Simulation summary

crystal  space group  functional  result
Sr2MgI6  C2/m, No. 12  r²SCAN+rVV10  exfoliation energy 9.5 meV/Å²; exfoliation energy 56 meV/atom; exfoliation energy from a better stacking 10.0 meV/Å²; layer ionisation energy 7.01 eV
BiGa2AlSe6  C2/c, No. 15  r²SCAN+rVV10  exfoliation energy 13.8 meV/Å²; exfoliation energy 62 meV/atom; exfoliation energy from a better stacking 14.3 meV/Å²
Hf2TaSe6  C2/m  r²SCAN+rVV10  exfoliation energy 18.8 meV/Å²; exfoliation energy 72 meV/atom; exfoliation energy from a better stacking 20.8 meV/Å²; layer states at Fermi level 0.30 per eV per atom; layer work function 5.01 eV
La2AsI2  P-3m1, No. 164  vdW-DF3-opt2  exfoliation energy 14.45 meV/Å²
ZrCl3  C2/m, No. 12  r²SCAN+rVV10  exfoliation energy 12.1 meV/Å²; exfoliation energy 50 meV/atom; layer ionisation energy 4.98 eV; layer electron affinity 4.33 eV
NbSe2Br2  C2/m  r²SCAN+rVV10  exfoliation energy 15.4 meV/Å²; exfoliation energy 60 meV/atom; layer ionisation energy 5.54 eV; layer electron affinity 4.15 eV
CrVSe4  P2/m, No. 10  r²SCAN+rVV10  exfoliation energy 21.1 meV/Å²; exfoliation energy 69 meV/atom; exfoliation energy from a better stacking 21.8 meV/Å²; layer work function 5.65 eV; layer thickness between outermost nuclei 3.09 Å
MoS2  P-3m1  r²SCAN+rVV10  exfoliation energy 25.5 meV/Å²; exfoliation energy 76 meV/atom; exfoliation energy from a better stacking 25.7 meV/Å²; layer states at Fermi level 0.35 per eV per atom; layer work function 5.25 eV
ordered Rb0.5Na1.5O  R-3m, No. 166  r²SCAN+rVV10  exfoliation energy 10.4 meV/Å²
SiSe2  P2_1/c, No. 14  r²SCAN+rVV10  exfoliation energy 15.9 meV/Å²
BaSe2F10  C2/c  r²SCAN+rVV10  exfoliation energy 21.8 meV/Å²; exfoliation energy 40 meV/atom; layer ionisation energy 8.44 eV; layer electron affinity 2.93 eV; layer thickness between outermost nuclei 6.34 Å
Y2Ru  I4/mmm, No. 139  r²SCAN+rVV10  exfoliation energy 106.5 meV/Å²; exfoliation energy 409 meV/atom; layer states at Fermi level 0.71 per eV per atom; layer work function 3.60 eV; layer thickness between outermost nuclei 3.28 Å